Computed values

Q: What does r2SCAN+rVV10 give for CaLa2ScBi4 (#10)?
A: The states at Fermi level with spin-orbit coupling is 0.40 per eV per atom.